First-principles data

Ca3ScCoO6 (R-3c) | DFT (r2SCAN) | total magnetic moment per formula unit: 0.00 μB
AlSeBr7 (Pc) | r2SCAN+rVV10 | total spin moment per formula unit: 0.00 μB
MgIr3Pt2Zn4 (P4/mmm) | DFT (r2SCAN) | total spin moment: 0.00 μB/formula unit
LiEu2IrO6 (P21/c) | DFT (r2SCAN) | magnetic moment: 10.0 μB per formula unit
Ni5Cu6 (C2/m) | DFT (r2SCAN) (remark: the magnetic order is undecided) | net magnetic moment: 1.9 μB per formula unit
vanadium monoxide (VO) (R-3m) | PBE+U | net moment: 0.00 μB/formula unit
Zr5SnSb3 (P63/mcm) | DFT (r2SCAN) | total magnetic moment: 0.00 μB per formula unit
Y2Cu2O2(OH)SeS (R3m) | r2SCAN+D4 | magnetic moment: 0.00 μB per formula unit
molybdenum sesquisulfide (Mo2S3) (P21/m) | r2SCAN+D4 | total spin moment per formula unit: 0.17 μB
Cu3RhCl6 (R3) | DFT-PBEsol | net magnetic moment per f.u.: 0.00 μB
LiGdPdGe (F-43m) | DFT-PBE | total spin moment per formula unit: 0.00 μB
Ba16HfSn7O32 (C2/m) | r2SCANh | total spin moment per formula unit: 0.00 μB
ScNi4P2 (P42/mnm) | DFT (r2SCAN) | total spin moment: 0.00 μB/formula unit
RhCuAl (P2/m) | DFT (r2SCAN) | total magnetic moment per formula unit: 0.00 μB
gaspéite (nickel carbonate) | hybrid DFT (HSE06) (remark: not the ground state) | total spin moment: 2.0 μB per formula unit
β-gallium(II) sulfide (P63/mmc) | DFT (r2SCAN) | total spin moment: 0.00 μB per formula unit
C14 Laves phase TiFe2 (P63/mmc) | RPBE (remark: doubtful) | net magnetic moment: 2.48 μB/formula unit
Cu3Ga3Si5P8S4 (P1) | hybrid DFT (HSE06) | net magnetic moment: 0.00 μB/formula unit
RuIrSbTeS2 (P21) | r2SCAN+rVV10 | net magnetic moment: 0.00 μB/formula unit
KHgVO4 (Cmcm) | DFT (r2SCAN) | magnetic moment: 0.00 μB per formula unit
VNi3P3 (Pnma) | r2SCAN+rVV10 | magnetic moment: 0.00 μB/formula unit
Ni2AuZn (C2/m) | hybrid DFT (HSE06) (remark: doubtful: the cell isn't fully relaxed; another spin order may be lower) | magnetic moment per formula unit: 1.52 μB
nickel stannate (NiSnO3) (R3c) | DFT (r2SCAN) | magnetic moment: 0.00 μB/formula unit
HfZrMoO6 (Cm) | rMS-RPBEl (remark: another spin order may be lower) | magnetic moment: 2.00 μB per formula unit
PtMn (P4/mmm) | DFT (r2SCAN) | magnetic moment per formula unit: 0.00 μB
ZnNi3O4 (Pm-3m) | DFT (r2SCAN) | total magnetic moment per formula unit: 0.00 μB
KVO3 (Pbcm) | r2SCAN+U | total spin moment: 0.00 μB/formula unit
BaHfN2 (P4/nmm) | DFT (r2SCAN) | total spin moment: 0.00 μB/formula unit
Ba2LaFeO6 (Fm-3m) | LAK (remark: not the ground state) | net magnetic moment: 3.0 μB/formula unit
VZr (Pm-3m) | DFT-PBEsol | net moment per formula unit: 0.00 μB
GdCOB (Ca4GdO(BO3)3) (Cm) | DFT (r2SCAN) | total magnetic moment: 0.00 μB per formula unit
CoNi2Cu4 (Immm) | DFT (r2SCAN) (remark: another spin order may be lower) | magnetic moment per formula unit: 2.60 μB